{"compound": "FeZn12", "space_group": "Im-3, cubic", "method": "DFT (r2SCAN)", "density [g/cc]": 7.395, "average nearest-neighbour interatomic distance [Å]": 2.599, "a [Å]": 7.227, "average Fe-site bond length (12 nearest neighbors) [Å]": 2.599}
{"compound": "Ca2Au2Cd3", "space_group": "C2/m", "method": "DFT (r2SCAN)", "density [g/cc]": 8.203, "average nearest-neighbour interatomic distance [Å]": 2.918, "a [Å]": 10.40, "cell length b [Å]": 4.511, "cell parameter along the c axis [Å]": 7.477, "interaxial angle β in the conventional cell [°]": 110.6}
{"compound": "YSc2Zn9", "space_group": "R-3m", "method": "DFT (r2SCAN)", "density [g/cc]": 6.42, "formation energy ΔE_cp relative to the most competing phases [meV/atom]": -1, "cohesive energy per atom [eV atom⁻¹]": 2.50, "Fermi-level density of states [per eV per atom]": 0.56}
{"compound": "WRu", "space_group": "Pm-3m, cubic", "method": "DFT (PBEsol)", "density [g/cc]": 16.03, "average nearest-neighbour interatomic distance [Å]": 2.676, "a [Å]": 3.090, "average W-site bond length (8 nearest neighbors) [Å]": 2.676}
{"compound": "HgSH", "space_group": "P21/c, monoclinic", "method": "r2SCAN+rVV10", "density [g/cc]": 6.57, "formation energy ΔE_cp relative to the most competing phases [meV/atom]": 40, "cohesive energy per atom [eV atom⁻¹]": 2.18}
{"compound": "SnAu2GeP4", "space_group": "I-42m, tetragonal", "method": "DFT (r2SCAN)", "density [g/cc]": 6.721, "average nearest-neighbour interatomic distance [Å]": 2.393, "a [Å]": 5.447, "cell parameter along the c axis [Å]": 11.81, "average Au-site bond length (4 nearest neighbors) [Å]": 2.413}
{"compound": "Sr5Si2Bi", "space_group": "I4/mcm, tetragonal", "method": "r2SCAN+rVV10", "density [g/cc]": 4.36, "formation energy ΔE_cp relative to the most competing phases [meV/atom]": -31, "cohesive energy per atom [eV atom⁻¹]": 3.47, "Fermi-level density of states [per eV per atom]": 0.05}
{"compound": "SrCaMnTe3", "space_group": "Cmcm, orthorhombic", "method": "r2SCAN+rVV10", "remark": "elastically unstable", "density [g/cc]": 4.92}
{"compound": "BaGa2GeSe6", "space_group": "P4212, tetragonal", "system": "without spin polarization", "method": "DFT (r2SCAN)", "density [g/cc]": 4.48, "cohesive energy per atom [eV atom⁻¹]": 3.65, "expt.": "BaGa2GeSe6 (trigonal, R3): density = 5.201 g/cm³ (X-ray density)"}
{"compound": "amorphous Mo54Fe40P6", "method": "DFT (r2SCAN)", "remark": "a learned potential made the glass; some cells are partly ordered", "density [g/cc]": 9.02}
{"compound": "LiAsTeO6", "space_group": "P-31c", "method": "DFT (r2SCAN)", "density [g/cc]": 5.05, "formation energy ΔE_cp relative to the most competing phases [meV/atom]": -7, "cohesive energy per atom [eV atom⁻¹]": 4.01}
{"compound": "Zr2NbAl", "space_group": "Cmcm, orthorhombic", "method": "DFT (r2SCAN)", "density [g/cc]": 6.34, "formation energy ΔE_cp relative to the most competing phases [meV/atom]": 50, "cohesive energy per atom [eV atom⁻¹]": 5.60, "Fermi-level density of states [per eV per atom]": 0.74}
{"compound": "amorphous aluminum silicon lanthanum oxide (Al0.65Si0.23La0.12O1.615)", "method": "a learned potential", "density [g/cc]": 3.274, "atomic number density [atoms/nm³]": 77.550, "cation coordination number (average)": 4.618}
{"compound": "YScO3", "space_group": "R-3, rhombohedral", "method": "DFT (r2SCAN)", "density [g/cc]": 4.63, "formation energy ΔE_cp relative to the most competing phases [meV/atom]": 61, "cohesive energy per atom [eV atom⁻¹]": 7.14, "expt.": "YScO3 (perovskite, Pnma): density = 4.931 g/cm³ (from unit-cell volume)"}
{"compound": "Li3Pd4Be16Al", "space_group": "I-42m", "method": "DFT (r2SCAN)", "density [g/cc]": 4.46, "formation energy ΔE_cp relative to the most competing phases [meV/atom]": -11, "cohesive energy per atom [eV atom⁻¹]": 3.90, "Fermi-level density of states [per eV per atom]": 0.18}
{"compound": "LaCo2Si", "space_group": "R-3m, rhombohedral", "method": "DFT (r2SCAN)", "density [g/cc]": 6.38}
{"compound": "Mn4Fe8AlB4", "space_group": "P-4m2, tetragonal", "method": "DFT (r2SCAN)", "density [g/cc]": 7.01, "formation energy ΔE_cp relative to the most competing phases [meV/atom]": 41, "cohesive energy per atom [eV atom⁻¹]": 4.85, "Fermi-level density of states [per eV per atom]": 0.47}
{"compound": "LiAg2AuSi2P4", "space_group": "C2", "method": "DFT (r2SCAN)", "density [g/cc]": 5.48, "formation energy ΔE_cp relative to the most competing phases [meV/atom]": 27, "cohesive energy per atom [eV atom⁻¹]": 3.61}
{"compound": "amorphous Ta62Cu23Ir8Pt7", "method": "DFT (r2SCAN)", "remark": "a learned potential made the glass; some cells are partly ordered", "density [g/cc]": 15.7}
{"compound": "a-(Hf0.49Zr0.35Si0.16)O2", "method": "r2SCAN+rVV10", "remark": "a learned potential made the glass", "density [g/cc]": 6.955, "Young's modulus [GPa]": 127.242, "avg. CN of cations": 6.030, "avg. bond length [Å]": 2.061, "E_form [eV atom⁻¹]": -3.567}
{"compound": "Sc2MgO", "space_group": "R3m, rhombohedral", "method": "DFT (r2SCAN)", "density [g/cc]": 3.11}
{"compound": "amorphous W76La24", "method": "DFT (r2SCAN)", "remark": "a learned potential made the glass", "density [g/cc]": 13.203, "E_form [eV atom⁻¹]": 0.500}
{"compound": "amorphous Co71W15Zr14", "method": "DFT (r2SCAN)", "remark": "a learned potential made the glass", "density [g/cc]": 10.397, "E_form [eV atom⁻¹]": 0.111}
{"compound": "HfSnS4", "space_group": "P2/m, monoclinic", "method": "r2SCAN+rVV10", "density [g/cc]": 5.137, "average nearest-neighbour interatomic distance [Å]": 2.546, "a [Å]": 5.933, "cell length b [Å]": 3.636, "cell parameter along the c axis [Å]": 6.377, "interaxial angle β in the conventional cell [°]": 91.25}